Formula	Space group	Functional	Result
ZnAl2SiO6	C2/c	r2SCAN with spin–orbit coupling	VB spin splitting 0.00 meV; linear-in-k valence-band spin-splitting parameter 0.00 eV Å; conduction-band spin splitting 0.00 meV; conduction band spin splitting parameter αc 0.00 eV Å
C9H19ClN2O2S2Si	Pc	r2SCAN with spin–orbit coupling	VB spin splitting 1 meV; conduction-band spin splitting 0.00 meV
PdBr3	C2/c	r2SCAN with spin–orbit coupling	VB spin splitting 0.00 meV; linear-in-k valence-band spin-splitting parameter 0.00 eV Å; conduction-band spin splitting 0.00 meV; conduction band spin splitting parameter αc 0.00 eV Å
NaCaInBr4	Imma	r2SCAN with spin–orbit coupling	VB spin splitting 0.00 meV; linear-in-k valence-band spin-splitting parameter 0.00 eV Å; conduction-band spin splitting 0.00 meV; conduction band spin splitting parameter αc 0.00 eV Å